formula; space group; functional; result
Ni2CoWSi8; P4mm, tetragonal; PET-OMat-S (machine-learned potential); "conventional cell volume 165.0 Å³; number of atoms in the cell 12; volume per atom 13.75 Å³"
C18H16O4S2; P2_1/c, monoclinic; DFT (LDA); "conventional cell volume (Z = 2) 731.9 Å³; volume per atom 9.149 Å³"
Ta2CN; P3m1; optPBE-vdW; "conventional cell volume 55.12 Å³; number of atoms in the cell 4"
CSi3; R3, rhombohedral; DFT-PBE; "conventional cell volume (hexagonal axes) 536.0 Å³; number of atoms in the cell 36"
CuAgBaAs2; P4/nmm, tetragonal; DFT (r2SCAN); "conventional cell volume 214.7 Å³; number of formula units Z 2"
Ti2ZrBaO7; C2, monoclinic; SCAN+rVV10; "conventional cell volume 332.4 Å³; number of formula units Z 2"
HfZrSi4C6; Cm; PET-OMat-S (machine-learned potential); "conventional cell volume 293.7 Å³; number of atoms in the cell 24; volume per atom 12.24 Å³"
Ni2CoFe3Ge3; Amm2, orthorhombic; DFT (r2SCAN); conventional cell volume (18 atoms) 224.7 Å³
Ga3SbS4; I4/mmm, tetragonal; SevenNet-0 (machine-learned potential); "conventional cell volume 341.7 Å³; number of formula units Z 2"
rock-salt PbSe; Fm-3m; SCAN; conventional cell volume (Z = 4) 232.6 Å³
PbY3; Pm-3m, cubic; DFT (r2SCAN); "conventional cell volume 118.1 Å³; number of formula units Z 1"
CaPdRhGe2; I-4m2; PET-OMat-S (machine-learned potential); "conventional cell volume 187.0 Å³; number of atoms in the cell 10"
CoSc2Mg; P4/mmm, tetragonal; DFT (r2SCAN); conventional cell volume (Z = 1) 79.28 Å³
Al5Pd4Ni; P4/mmm, tetragonal; DFT (r2SCAN); conventional cell volume (Z = 1) 137.2 Å³
silver nitrate; P2_12_12_1, orthorhombic; HSE06+D3; "conventional cell volume 261.2 Å³; number of atoms in the cell 20"
Lu4YLa3O12; Pm, monoclinic; DFT-PBEsol; "conventional cell volume 282.7 Å³; number of formula units Z 1"